First-principles data

According to PBEsol, Hf2CaBaO6 in I-42m, tetragonal has a unit cell volume of 270.6 Å³, a number of formula units Z of 2 and a volume per atom of 13.53 Å³.
At the r2SCAN level, IrPdGeSi in Cmmm, orthorhombic shows a volume of the unit cell (16 atoms) of 236.3 Å³.